First-principles data

Task: estimate the r²SCAN result for Au2CuZn4 [R-3m, rhombohedral].
Answer: conventional cell volume (hexagonal axes, Z = 3) 331.0 Å³

Task: estimate the LDA result for Zr4PdAu [I422, tetragonal].
Answer: conventional cell volume (12 atoms) 234.7 Å³

Task: estimate the r2SCAN+rVV10 result for Y6Mg3O2N2Se6F2 [P-1, triclinic].
Answer: conventional cell volume 386.8 Å³ and number of atoms in the cell 21

Q: What does r²SCAN give for Ca2AuGa3 [Fmmm, orthorhombic]?
A: The conventional cell volume (Z = 8) is 1037 Å³.

Q: What does r²SCAN give for Sc4Mg5Ag2 [P2/m, monoclinic]?
A: The conventional cell volume is 246.7 Å³, the number of atoms in the cell is 11 and the volume per atom is 22.43 Å³.

Task: estimate the r²SCAN result for Y2ZnTe [Cmcm, orthorhombic].
Answer: conventional cell volume (16 atoms) 426.1 Å³

Task: estimate the r2SCAN+U result for TiO [P-62m].
Answer: conventional cell volume (6 atoms) 62.88 Å³ and volume per atom 10.48 Å³

Task: estimate the PBEsol result for BaSr2Lu2O6 [I4/mmm, tetragonal].
Answer: conventional cell volume (Z = 2) 369.1 Å³ and volume per atom 16.78 Å³

Q: What does rev-vdW-DF2 give for Sn4STe7 [Pm, monoclinic]?
A: The conventional cell volume is 387.6 Å³ and the number of formula units Z is 1.

Task: estimate the PBE result for InGaScAlO6 [Cm].
Answer: conventional cell volume (20 atoms) 244.3 Å³ and volume per atom 12.22 Å³

Task: estimate the r²SCAN result for K4MgAu7 [P-3m1, trigonal].
Answer: conventional cell volume 277.8 Å³ and number of atoms in the cell 12

Q: What does r²SCAN give for HfCoGa5 [P4/mmm, tetragonal]?
A: The conventional cell volume (Z = 1) is 109.6 Å³ and the volume per atom is 15.66 Å³.

Q: What does r²SCAN give for Hg2ZnSeTe2 [Imm2, orthorhombic]?
A: The conventional cell volume is 371.5 Å³ and the number of atoms in the cell is 12.

Q: What does PBEsol give for Ag4CuAuV2Te8 [I-4m2]?
A: The conventional cell volume (32 atoms) is 937.9 Å³ and the volume per atom is 29.31 Å³.

Task: estimate the PET-OMat-S (machine-learned potential) result for CuAg3Al3 [R3m, rhombohedral].
Answer: conventional cell volume (hexagonal axes, Z = 3) 340.8 Å³

Task: estimate the PBEsol result for RhBi [Cmcm].
Answer: conventional cell volume (Z = 4) 157.1 Å³